Simulation summary

crystal, space group, case, method, remark, result
AgHg2AlTe4, I-42m, -, PET-OMat-S+D3(BJ) (machine-learned potential), -, lowest Γ-point phonon frequency excluding acoustic modes (imaginary reported as negative) 20.74 cm-1; isotropic average of the lattice thermal conductivity tensor at 300 K 0.646 W/m-K; κ_lat ⊥ c at 300 K 0.700 W/m-K; c-axis lattice thermal conductivity at 300 K 0.539 W/m-K; average lattice thermal conductivity of the isotopically pure crystal at 300 K 0.647 W/m-K
NiO6TeZr, P-31c, -, HSE06, -, calculated minimum direct band gap 4.52 eV; calculated band gap with SOC 4.32 eV
Tb5Ge3C, P63/mcm, -, r²SCAN, -, Tb 5d contribution to N(E_F) in states per eV per Tb atom 0.73; Ge 4s contribution to N(E_F) in states per eV per Ge atom 0.007; Ge 4p contribution to N(E_F) in states per eV per Ge atom 0.71; C 2p contribution to N(E_F) in states per eV per C atom 0.82
Ni4ScTi, F-43m, -, r²SCAN, -, mean atomic volume 13 Å3/atom
CuNiRhSc, Pmmm, -, r²SCAN, "metallic, and in good metals electrons carry most of the heat", bulk-to-shear modulus ratio 2.32; longitudinal sound velocity v_L 5.57 km s⁻¹; transverse speed of sound 2.91 km s⁻¹; v_m 3.26 km s⁻¹; Debye temperature T_D 407 K; lower limit of lattice thermal conductivity 1.1 W/m-K
AgCuOTe, P4/nmm, -, r²SCAN, -, n(Ag 4d) per atom summed over filled states 9.8; occupied Ag 4d band center relative to the Fermi level -4.35 eV; n(Cu 3d) per atom summed over filled states 9.2; occupied Cu 3d band center relative to the Fermi level -2.67 eV; n(O 2p) per atom summed over filled states 5.2; occupied O 2p band center relative to the Fermi level -4.09 eV
Co2TiZr, P4/mmm, -, r²SCAN, -, imaginary part of the interband dielectric function at 3 eV 23; imaginary part of the interband dielectric function at 5 eV 9.3
Co4Ge6In, I-42m, -, r²SCAN, -, "ħω_p (intraband, unscreened) 3.32 eV; unscreened plasma energy (minimum over polarisation directions) 2.29 eV; lowest plasmon energy 18.20 eV; fraction of incident sunlight absorbed by an opaque specimen 51 %; T_lum (film thickness 10 nm) 22 %; width of the photon-energy range with hyperbolic dispersion 0.00 eV"
CaSnN2, Pna21, -, r2SCAN+rVV10, -, mean atomic volume 16 Å3/atom
CuGeHo3S7, P63, -, r²SCAN, 4f levels left out, formation energy relative to the convex hull 0.0 meV per atom; mass density 5.87 g/cm3
WOBr3 (tungsten oxytribromide), C2/m, -, rVV10, without LO-TO splitting, highest optical phonon frequency at Γ 539 cm-1
BaMn2O7Tb2, C2/m, -, r2SCAN+U, 4f levels left out, calculated band gap E_g 0.0 eV
Au2Bi2Sr, I4/mmm, -, r2SCAN+rVV10, -, average net Bader charge per Sr atom 1.50 e; average net Bader charge per Au atom -0.81 e; average net Bader charge per Bi atom 0.06 e
2H-molybdenum disulfide, P63/mmc, rhenium substituting for molybdenum, r2SCAN+rVV10 with HSE06 band edges, -, (+1/0) defect level above the top of the valence band 1.07 eV; donor ionization energy (+1/0) 0.40 eV; acceptor ionization energy (0/-1) 1.45 eV; (0/-1) defect level below the bottom of the conduction band 0.03 eV
Ag2In3Ir, P2/m, -, HSE06, -, density of states within about 0.2 eV of the Fermi energy 0.306 states/eV per atom
AgPtF5, C2/c, electrons, r2SCAN with spin–orbit coupling, "The undoped crystal's own electrons and holes change the coefficient by 10 μV/K or more up to 10¹⁹ per cm³ at 600 K and up to 10²⁰ at 900 K, and the second set's often at heavier doping and lower temperature too. Those values hang on the gap, and on giving electrons and holes the same relaxation time. r2SCAN usually makes a gap too narrow. HSE06 gives these bands a gap of 1.82 eV", Seebeck coefficient α for a doping density of 1e+18/cm³ at 900 K -331 μV K⁻¹; Seebeck coefficient α for a doping density of 1e+19/cm³ at 900 K -335 μV K⁻¹; Seebeck coefficient α for a doping density of 1e+20/cm³ at 900 K -343 μV K⁻¹; Seebeck coefficient α for a doping density of 1e+21/cm³ at 900 K -203 μV K⁻¹
Br6InRb3, P21/c, -, HSE06, -, calculated band gap E_g 4.1 eV
CrN2Zr, Pnma, -, PBEsol+DMFT at 600 K, -, "proportion of states on the magnetic ions at the poorer edge of the DMFT band gap, defined as 0 if the gap is absent or set by a broad band 0.00 %"
ZrNbCo, Fmmm, -, r²SCAN, -, "ħω_p (intraband, unscreened) 3.24 eV; unscreened plasma energy (minimum over polarisation directions) 2.93 eV; lowest plasmon energy 10.29 eV; localised surface plasmon Q factor (−ε_1/ε_2) for 633 nm light 0.17; fraction of incident sunlight absorbed by an opaque specimen 36 %; T_lum (film thickness 10 nm) 17 %"
C12H12N6O2, P21/c, -, r2SCAN+rVV10, -, principal component of the electric field gradient at the oxygen site 18.0 ×10²¹ V/m²; EFG asymmetry parameter η at the O site 0.67; absolute value of the nuclear quadrupole coupling constant of oxygen 11.2 MHz; highest O NQR frequency 3.12 MHz
ZnTe (zinc telluride), F-43m, "vacancy-mediated arsenic diffusion on the tellurium sublattice, zinc-blende, 1- charge state", r²SCAN, -, 3D migration barrier 2.37 eV; peak energy of the highest guest-atom jump 2.34 eV
CaNi6Ga4, P-6m2, -, r²SCAN, -, imaginary part of the interband dielectric function at 0.5 eV 81; imaginary part of the interband dielectric function at 0.75 eV 50; imaginary part of the interband dielectric function at 1 eV 39; imaginary part of the interband dielectric function at 1.25 eV 35; imaginary part of the interband dielectric function at 1.5 eV 26; imaginary part of the interband dielectric function at 2 eV 17
amorphous In51Si27Ge22 oxide, -, -, r2SCAN+rVV10, a learned potential made the glass, ρ 5.08 g/cm3
CaMg9Au2, I41/amd, -, r²SCAN, -, Ca 3d contribution to N(E_F) in states per eV per Ca atom 0.91; Au 5d contribution to N(E_F) in states per eV per Au atom 0.040